Computed values

* monoclinic HfV3O8 [Pc, monoclinic]: r2SCAN+U magnetic moment 3.0 μB per formula unit
* monoclinic Ba2SrIn2O6 [C2/m, monoclinic]: HSE06 magnetic moment 0.00 μB per formula unit